DFT results

PBEsol+D3(BJ) gives CdCaTe2 (space group P4/mmm) a conventional cell volume of 111.7 Å³, a number of formula units Z of 1 and a volume per atom of 27.92 Å³.
PBEsol predicts that tetragonal H4Li2Pt (space group I4/mmm) has a unit cell volume (Z = 2) of 127.5 Å³.
r2SCAN+rVV10 predicts that PbNbSe2 (space group P-6m2) has a unit-cell volume of 96.88 Å³ and a number of atoms in the cell of 4.
r2SCAN+rVV10 predicts that orthorhombic PdSr3 (space group Cmcm) has a unit-cell volume of 619.5 Å³, a number of formula units Z of 4 and a volume per atom of 38.72 Å³.
r2SCAN predicts that tetragonal B2GeOs5Ta2 (space group P4/mbm) has a volume of the unit cell (Z = 2) of 259.8 Å³.
HSEsol predicts that monoclinic CdLaLiO6Te (space group Pc) has a unit-cell volume of 238.0 Å³ and a number of formula units Z of 2.
MACE-MPA-0 (machine-learned potential) gives tetragonal Ag6InV (space group P4/mmm) (remark: not the ground state) a unit-cell volume (Z = 1) of 146.0 Å³.
PET-MAD-S 1.6+D3(BJ) (machine-learned potential) predicts that LaTaN2O (space group Fmmm) has a volume of the conventional unit cell of 518.7 Å³ and a number of atoms in the cell of 40.
WC predicts that TiIn (space group P4/mmm) has a cell volume (Z = 1) of 36.77 Å³.
HSE06 predicts that KNaCa2(CO3)2F2 (space group P-3m1) has a unit cell volume (14 atoms) of 218.8 Å³.
PET-OMat-S (machine-learned potential) predicts that tetragonal NNb2Zr (space group P4/nmm) has a conventional cell volume of 124.6 Å³ and a number of atoms in the cell of 8.
r2SCAN+rVV10 gives tetragonal rubidium hexabromotellurate a volume of the conventional unit cell (18 atoms) of 613.3 Å³ and a volume per atom of 34.07 Å³.
WC gives Li5AlO4 (space group P2/m) a unit cell volume (Z = 1) of 79.54 Å³ and a volume per atom of 7.954 Å³.
r2SCAN gives hexagonal BiC2SbY4 (space group P-6m2) a conventional cell volume (8 atoms) of 179.8 Å³ and a volume per atom of 22.47 Å³.
PBEsol gives tetragonal CSi5Sn2 (space group I-4) a volume of the conventional unit cell of 314.8 Å³ and a number of atoms in the cell of 16.
r2SCAN gives cubic Al2CoCu (space group Fm-3m) a unit cell volume of 194.7 Å³ and a number of formula units Z of 4.
MACE-MPA-0+D3(BJ) (machine-learned potential) gives Rb2NaAgTiS4 (space group C222) a cell volume of 496.2 Å³ and a number of atoms in the cell of 18.
r2SCAN+rVV10 predicts that orthorhombic Nd2(OH)6·3H2O (space group Pmn2_1) has a unit cell volume of 411.2 Å³ and a number of formula units Z of 2.
PBEsol predicts that aluminum has a unit cell volume (4 atoms) of 65.76 Å³.
r2SCAN+rVV10 predicts that InGaAsP (space group R3m) has a volume of the conventional unit cell (hexagonal axes) of 288.1 Å³ and a number of formula units Z of 3.
HSE06 gives Ag3Pt5 (space group Amm2) a unit cell volume (Z = 2) of 255.0 Å³.
HSE06 predicts that YNbN2O (space group Pmc21) has a conventional cell volume (Z = 2) of 129.1 Å³.
r2SCAN+D4 predicts that orthorhombic CaHP (space group Pnma) has a unit cell volume of 210.6 Å³, a number of formula units Z of 4 and a volume per atom of 17.55 Å³.
r2SCAN gives Ca9Mg4Ni (space group P63/mmc) a unit-cell volume of 920.9 Å³ and a number of formula units Z of 2.
B3LYP gives CaGe3Se4 (space group P1) a unit cell volume of 217.5 Å³ and a number of atoms in the cell of 8.
r2SCAN+U predicts that orthorhombic manganese sulfate (space group Cmcm) has a volume of the unit cell of 291.4 Å³ and a number of formula units Z of 4.
PBEsol gives orthorhombic NbO4V (space group Imm2) a volume of the unit cell (Z = 2) of 210.3 Å³.
r2SCAN predicts that monoclinic P2Rh3Sc (space group C2/m) has a volume of the unit cell (Z = 6) of 528.1 Å³.
PBE+U gives trigonal AgMn3O8Y (space group P3m1) a cell volume V of 156.9 Å³ and a number of atoms in the cell of 13.
r2SCAN predicts that monoclinic LiSScSe (space group Cc) has a conventional cell volume of 394.5 Å³ and a number of atoms in the cell of 16.
r2SCAN predicts that tetragonal AlCuTm2 (space group P4/mmm) has a unit cell volume (4 atoms) of 83.80 Å³.
PBEsol predicts that ErIr2Si2 (space group I4/mmm) has a unit-cell volume of 161.5 Å³ and a number of formula units Z of 2.